{"compound": "ScFeSi", "space_group": "Pnma", "method": "r²SCAN", "Sc 3d PDOS at E_F (states/eV/Sc atom)": 0.40, "Fe 3d PDOS at E_F (states/eV/Fe atom)": 0.52, "Si 3p PDOS at E_F (states/eV/Si atom)": 0.22}
{"compound": "Tl2CoPuCe6", "space_group": "#225", "method": "r²SCAN", "Ce 5d PDOS at E_F (states/eV/Ce atom)": 0.60, "Ce 4f PDOS at E_F (states/eV/Ce atom)": 0.81, "Pu 6d PDOS at E_F (states/eV/Pu atom)": 0.21, "Pu 5f PDOS at E_F (states/eV/Pu atom)": 0.61, "Co 3d PDOS at E_F (states/eV/Co atom)": 0.12, "Tl 6s PDOS at E_F (states/eV/Tl atom)": 0.014}
{"compound": "Ni5Sr2Ge4", "space_group": "#12", "method": "r²SCAN", "Sr 4d PDOS at E_F (states/eV/Sr atom)": 0.32, "Ni 3d PDOS at E_F (states/eV/Ni atom)": 0.57, "Ge 4s PDOS at E_F (states/eV/Ge atom)": 0.037, "Ge 4p PDOS at E_F (states/eV/Ge atom)": 0.38}
{"compound": "AlPd5Y", "space_group": "#123", "method": "r²SCAN", "Y 4d PDOS at E_F (states/eV/Y atom)": 0.48, "Pd 4d PDOS at E_F (states/eV/Pd atom)": 0.091, "Al 3p PDOS at E_F (states/eV/Al atom)": 0.35}
{"compound": "SrAs2", "space_group": "#62", "method": "r2SCAN+rVV10", "Sr 4d PDOS at E_F (states/eV/Sr atom)": 0.059, "As 4s PDOS at E_F (states/eV/As atom)": 0.017, "As 4p PDOS at E_F (states/eV/As atom)": 0.11}
{"compound": "ScCu4Te4", "space_group": "#121", "method": "r²SCAN", "Cu 3d PDOS at E_F (states/eV/Cu atom)": 0.32, "Sc 3d PDOS at E_F (states/eV/Sc atom)": 0.48, "Te 5s PDOS at E_F (states/eV/Te atom)": 0.008, "Te 5p PDOS at E_F (states/eV/Te atom)": 0.55}
{"compound": "Am4Pd3Cu", "space_group": "Pmm2", "method": "r²SCAN", "Am 6d PDOS at E_F (states/eV/Am atom)": 0.41, "Am 5f PDOS at E_F (states/eV/Am atom)": 0.44, "Pd 4d PDOS at E_F (states/eV/Pd atom)": 0.11, "Cu 3d PDOS at E_F (states/eV/Cu atom)": 0.048}
{"compound": "RhGaLi4O6", "space_group": "#5", "method": "r²SCAN", "Ga 4s PDOS at E_F (states/eV/Ga atom)": 0.017, "Ga 4p PDOS at E_F (states/eV/Ga atom)": 0.018, "Rh 4d PDOS at E_F (states/eV/Rh atom)": 1.40, "O 2p PDOS at E_F (states/eV/O atom)": 0.21}
{"compound": "RuCoTe4", "space_group": "#14", "method": "r²SCAN", "Co 3d PDOS at E_F (states/eV/Co atom)": 0.46, "Ru 4d PDOS at E_F (states/eV/Ru atom)": 0.39, "Te 5s PDOS at E_F (states/eV/Te atom)": 0.024, "Te 5p PDOS at E_F (states/eV/Te atom)": 0.23}
{"compound": "Bi2La6Sb3Te", "space_group": "#12", "method": "r2SCAN+rVV10", "Te 5s PDOS at E_F (states/eV/Te atom)": 0.001, "Te 5p PDOS at E_F (states/eV/Te atom)": 0.038}
{"compound": "Sn2AlCaBa2", "space_group": "#72", "method": "r²SCAN", "Ba 5d PDOS at E_F (states/eV/Ba atom)": 0.80, "Ca 3d PDOS at E_F (states/eV/Ca atom)": 0.36, "Al 3p PDOS at E_F (states/eV/Al atom)": 0.22, "Sn 5s PDOS at E_F (states/eV/Sn atom)": 0.013, "Sn 5p PDOS at E_F (states/eV/Sn atom)": 0.16}
{"compound": "Ga12AgY4", "space_group": "#229", "method": "r²SCAN", "Y 4d PDOS at E_F (states/eV/Y atom)": 0.46, "Ag 4d PDOS at E_F (states/eV/Ag atom)": 0.072, "Ga 4s PDOS at E_F (states/eV/Ga atom)": 0.079, "Ga 4p PDOS at E_F (states/eV/Ga atom)": 0.22}
{"compound": "In4AuBa", "space_group": "#63", "method": "r²SCAN", "Ba 5d PDOS at E_F (states/eV/Ba atom)": 0.31, "Au 5d PDOS at E_F (states/eV/Au atom)": 0.062, "In 5s PDOS at E_F (states/eV/In atom)": 0.077, "In 5p PDOS at E_F (states/eV/In atom)": 0.25}
{"compound": "cubic perovskite barium plumbate", "method": "r²SCAN", "Ba 5d PDOS at E_F (states/eV/Ba atom)": 0.001, "Pb 6s PDOS at E_F (states/eV/Pb atom)": 0.009, "Pb 6p PDOS at E_F (states/eV/Pb atom)": 0.002, "O 2p PDOS at E_F (states/eV/O atom)": 0.15}
{"compound": "Cu3Ni", "space_group": "#59", "method": "r²SCAN", "Ni 3d PDOS at E_F (states/eV/Ni atom)": 0.66, "Cu 3d PDOS at E_F (states/eV/Cu atom)": 0.12}
{"compound": "Mo3Y2Si4", "space_group": "#14", "method": "r²SCAN", "Y 4d PDOS at E_F (states/eV/Y atom)": 0.21, "Mo 4d PDOS at E_F (states/eV/Mo atom)": 0.68, "Si 3p PDOS at E_F (states/eV/Si atom)": 0.073}